[r2SCAN+rVV10 shifted to the HSE06 gap] C4H10CdN6OS2 (P2/c, monoclinic): refractive index n (λ → ∞) = 1.77, electronic dielectric constant = 3.13, optical constant n at 589 nm = 1.81, Δn(λ → ∞) = 0.202, birefringence (λ = 589 nm) = 0.217, Abbe's number = 29
[r2SCAN+rVV10 shifted to the HSE06 gap] Rb2Li2PaTe4 (C2/m, monoclinic): refractive index n (λ → ∞) = 2.24, electronic dielectric constant = 5.04, optical constant n at 589 nm = 2.38, Δn(λ → ∞) = 0.095, birefringence (λ = 589 nm) = 0.125, threshold energy for direct absorption of 1 per micrometer = 3.22 eV
[r2SCAN shifted to the HSE06 gap] TbMoO4Br (P-1, triclinic): refractive index n (λ → ∞) = 2.02, electronic dielectric constant = 4.09, optical constant n at 589 nm = 2.08, Δn(λ → ∞) = 0.144, birefringence (λ = 589 nm) = 0.159, Abbe's number = 24
[r2SCAN+rVV10 shifted to the HSE06 gap] C29H35NO6 (P1, triclinic): refractive index n (λ → ∞) = 1.69, electronic dielectric constant = 2.86, optical constant n at 589 nm = 1.73, Δn(λ → ∞) = 0.137, birefringence (λ = 589 nm) = 0.172, Abbe's number = 23
[r2SCAN+U+rVV10 shifted to the HSE06 gap] CsMoCl6 (R3m): refractive index n (λ → ∞) = 2.05, electronic dielectric constant = 4.21, optical constant n at 589 nm = 2.36, threshold energy for direct absorption of 1 per micrometer = 1.50 eV, theoretical blueshift of the absorption onset from the bandgap = 0.12 eV, threshold energy for direct absorption of 10 per micrometer = 1.52 eV
[r2SCAN+rVV10 shifted to the HSE06 gap] C3S8 (P-1, triclinic): refractive index n (λ → ∞) = 2.35, electronic dielectric constant = 5.50, optical constant n at 589 nm = 2.54, Δn(λ → ∞) = 0.615, birefringence (λ = 589 nm) = 0.815, threshold energy for direct absorption of 1 per micrometer = 2.61 eV
[r2SCAN+rVV10 shifted to the HSE06 gap] C16H10ClNO2 (P-1, triclinic): refractive index n (λ → ∞) = 1.88, electronic dielectric constant = 3.55, optical constant n at 589 nm = 1.97, Δn(λ → ∞) = 0.483, birefringence (λ = 589 nm) = 0.580, Abbe's number = 12
[r2SCAN+rVV10 shifted to the HSE06 gap] C6H8MnN8O4 (Pnnm, orthorhombic): refractive index n (λ → ∞) = 1.61, electronic dielectric constant = 2.61, optical constant n at 589 nm = 1.63, Δn(λ → ∞) = 0.238, birefringence (λ = 589 nm) = 0.254, Abbe's number = 46
[r2SCAN shifted to the HSE06 gap] Na2HfWO6 (R-3, rhombohedral): refractive index n (λ → ∞) = 2.11, electronic dielectric constant = 4.46, optical constant n at 589 nm = 2.19, Δn(λ → ∞) = 0.006, birefringence (λ = 589 nm) = 0.010, Abbe's number = 19
[r2SCAN shifted to the HSE06 gap] AlPaTiO6 (P-31c): refractive index n (λ → ∞) = 2.14, electronic dielectric constant = 4.58, optical constant n at 589 nm = 2.20, Δn(λ → ∞) = 0.001, birefringence (λ = 589 nm) = 0.002, Abbe's number = 27
[r2SCAN+rVV10 shifted to the HSE06 gap] FrCl4 (P1): refractive index n (λ → ∞) = 2.02, electronic dielectric constant = 4.08, optical constant n at 589 nm = 2.22, Δn(λ → ∞) = 0.883, birefringence (λ = 589 nm) = 1.258, threshold energy for direct absorption of 1 per micrometer = 3.03 eV
[r2SCAN+rVV10 shifted to the HSE06 gap] C14H18CuN4O14 (P-1): refractive index n (λ → ∞) = 1.63, electronic dielectric constant = 2.65, optical constant n at 589 nm = 1.65, Δn(λ → ∞) = 0.263, birefringence (λ = 589 nm) = 0.280, Abbe's number = 48
[r2SCAN+rVV10 shifted to the HSE06 gap] Rb2ZnTiS4 (Fddd, orthorhombic): refractive index n (λ → ∞) = 2.06, electronic dielectric constant = 4.24, optical constant n at 589 nm = 2.16, Δn(λ → ∞) = 0.132, birefringence (λ = 589 nm) = 0.162, Abbe's number = 14
[r2SCAN+rVV10 shifted to the HSE06 gap] Rb2GdTbS4 (P-3m1, trigonal): refractive index n (λ → ∞) = 2.17, electronic dielectric constant = 4.69, optical constant n at 589 nm = 2.27, Δn(λ → ∞) = 0.091, birefringence (λ = 589 nm) = 0.116, Abbe's number = 15
[r2SCAN+rVV10 shifted to the HSE06 gap] PbBAsS4 (P2_1, monoclinic): refractive index n (λ → ∞) = 2.70, electronic dielectric constant = 7.27, optical constant n at 589 nm = 2.95, Δn(λ → ∞) = 0.391, birefringence (λ = 589 nm) = 0.575, Abbe's number = 7.3
[r2SCAN shifted to the HSE06 gap] Na5ReN4 (Pmmn, orthorhombic): refractive index n (λ → ∞) = 2.03, electronic dielectric constant = 4.13, optical constant n at 589 nm = 2.13, Δn(λ → ∞) = 0.078, birefringence (λ = 589 nm) = 0.096, Abbe's number = 13
[r2SCAN+U shifted to the HSE06 gap] Fe2O(PO4) (C2/c, monoclinic): refractive index n (λ → ∞) = 2.49, electronic dielectric constant = 6.20, optical constant n at 589 nm = 1.67, Δn(λ → ∞) = 0.787, birefringence (λ = 589 nm) = 0.639, threshold energy for direct absorption of 1 per micrometer = 0.97 eV
[r2SCAN shifted to the HSE06 gap] Tutton salt Tl2Cu(SO4)2·6H2O: refractive index n (λ → ∞) = 1.58, electronic dielectric constant = 2.50, optical constant n at 589 nm = 1.59, Δn(λ → ∞) = 0.017, birefringence (λ = 589 nm) = 0.018, Abbe's number = 67 [measured: refractive index = 1.619 (at 589 nm, greatest principal value), size of the birefringence = 0.0194 (monoclinic Tutton's salt, single crystal, at 589 nm)]
[r2SCAN shifted to the HSE06 gap] scheelite-type lutetium orthovanadate (I4_1/a, tetragonal): refractive index n (λ → ∞) = 2.22, electronic dielectric constant = 4.92, optical constant n at 589 nm = 2.29, Δn(λ → ∞) = 0.135, birefringence (λ = 589 nm) = 0.151, Abbe's number = 24
[r2SCAN+rVV10 shifted to the HSE06 gap] CsAlP2Se7 (C2, monoclinic): refractive index n (λ → ∞) = 2.43, electronic dielectric constant = 5.93, optical constant n at 589 nm = 2.66, Δn(λ → ∞) = 0.240, birefringence (λ = 589 nm) = 0.383, threshold energy for direct absorption of 1 per micrometer = 2.49 eV
[r2SCAN shifted to the HSE06 gap] PdF2 (Pbca): refractive index n (λ → ∞) = 2.06, electronic dielectric constant = 4.24, optical constant n at 589 nm = 2.25, Δn(λ → ∞) = 0.381, birefringence (λ = 589 nm) = 0.455, threshold energy for direct absorption of 1 per micrometer = 2.74 eV
[r2SCAN shifted to the HSE06 gap] CsRbCdH4 (Cmcm, orthorhombic): refractive index n (λ → ∞) = 1.70, electronic dielectric constant = 2.91, optical constant n at 589 nm = 1.75, Δn(λ → ∞) = 0.004, birefringence (λ = 589 nm) = 0.004, Abbe's number = 20
[r2SCAN shifted to the HSE06 gap] Zr3PS3 (I4132): refractive index n (λ → ∞) = 6.68, electronic dielectric constant = 44.6, optical constant n at 589 nm = 1.49, threshold energy for direct absorption of 1 per micrometer = 0.54 eV, theoretical blueshift of the absorption onset from the bandgap = 0.30 eV, threshold energy for direct absorption of 10 per micrometer = 0.57 eV
[r2SCAN+rVV10 shifted to the HSE06 gap] C12H13CuNO3 (P-1, triclinic): refractive index n (λ → ∞) = 1.79, electronic dielectric constant = 3.21, optical constant n at 589 nm = 1.86, Δn(λ → ∞) = 0.406, birefringence (λ = 589 nm) = 0.511, Abbe's number = 13